First-principles data

crystal  symmetry  case  theory  remark  result  expt.
tetragonal TaVP2O10  P4mm, tetragonal  at 4 GPa  HSE06+BSE  -  E_B of the lowest-lying direct exciton 0.994 eV; spectral position of the lowest-energy bright exciton 2.616 eV  -
orthorhombic MgSO4  Cmcm, orthorhombic  -  HSE06+BSE  -  E_B of the lowest-lying direct exciton 1.263 eV; n at 589 nm including e–h interaction 1.659  refractive index = 1.56 (orthorhombic, at 589 nm, single value)
anatase HfO2  I41/amd, tetragonal  -  HSE06+BSE  -  E_B of the lowest-lying direct exciton 0.571 eV  -
rhombohedral CsIF6  R-3, rhombohedral  -  G0W0+BSE  -  E_B of the lowest-lying direct exciton 2.285 eV; spectral position of the lowest-energy bright exciton 5.126 eV; n at 589 nm including e–h interaction 1.589  -
orthorhombic CO2  Cmce, orthorhombic  -  G0W0+BSE  -  E_B of the lowest-lying direct exciton 4.803 eV; n at 589 nm including e–h interaction 1.486  CO2 (solid, Pa-3): refractive index = 1.41 (at 589 nm)
cubic Mg6TiO8  Fm-3m, cubic  under uniaxial strain of +0.75% in the [001] direction  HSE06+BSE  -  E_B of the lowest-lying direct exciton 1.867 eV; spectral position of the lowest-energy bright exciton 3.852 eV; n at 589 nm including e–h interaction 1.900  -
LaAlP2O6  R-3m  -  HSE06+BSE  doubtful  E_B of the lowest-lying direct exciton 1.223 eV; spectral position of the lowest-energy bright exciton 3.752 eV; n at 589 nm including e–h interaction 2.185  -
trigonal Sr2SCl2  P-3m1, trigonal  fixed Ca2SCl2 cell  HSE06+BSE  -  E_B of the lowest-lying direct exciton 0.857 eV; spectral position of the lowest-energy bright exciton 4.041 eV; n at 589 nm including e–h interaction 2.038  -
triclinic CH3N3O2Se  P-1, triclinic  under biaxial strain of +1.6% in the (010) plane  HSE06+BSE  -  E_B of the lowest-lying direct exciton 3.357 eV; spectral position of the lowest-energy bright exciton 3.061 eV  -
orthorhombic CaO3  Aea2, orthorhombic  -  HSE06+BSE  -  E_B of the lowest-lying direct exciton 2.482 eV  -
monoclinic Sr2LaTaO6  C2/m, monoclinic  -  HSE06+BSE  doubtful  E_B of the lowest-lying direct exciton 0.728 eV; spectral position of the lowest-energy bright exciton 4.878 eV; n at 589 nm including e–h interaction 2.133  -
monoclinic Cs2KTlF4  Cm, monoclinic  -  HSE06+BSE  -  E_B of the lowest-lying direct exciton 1.434 eV; spectral position of the lowest-energy bright exciton 4.198 eV; n at 589 nm including e–h interaction 1.777  -
monoclinic MgNbVO2F8  Cm, monoclinic  -  G0W0+BSE  -  E_B of the lowest-lying direct exciton 3.973 eV; spectral position of the lowest-energy bright exciton 4.923 eV; n at 589 nm including e–h interaction 1.491  -
Ba2ZnMoO6  Fm-3m  -  HSE06+BSE  -  E_B of the lowest-lying direct exciton 1.061 eV; spectral position of the lowest-energy bright exciton 3.212 eV; photon energy at which the absorption coefficient reaches 10 μm⁻¹ 3.102 eV; R(589 nm) 15.39 %; n at 589 nm 2.292  -
HfSiO4  I41/amd  -0.5% uniaxial strain along [001]  HSE06+BSE  doubtful: the k-points may have missed a band edge, or a crossing of bands  E_B of the lowest-lying direct exciton 1.071 eV  -
thortveitite-type Sc2Ge2O7  -  -  HSE06+BSE  -  E_B of the lowest-lying direct exciton 0.968 eV; spectral position of the lowest-energy bright exciton 5.466 eV; photon energy at which the absorption coefficient reaches 10 μm⁻¹ 5.520 eV; R(589 nm) 11.17 %; n at 589 nm 2.004  refractive index = 1.847